First-principles data

With r2SCAN, we obtain for the (10-1) surface of NaTlBaO₃ (C2/c) a surface ionization energy of 4.83 eV.